Simulation summary

Task: estimate the DFT-HSE06 result for a (101)-oriented tetragonal Mg4Pt5Cu surface (P4/mmm) (11.6 Å film) (remark: doubtful: it includes the strain energy of another functional's geometry).
Answer: E_surf 1.8 J/m²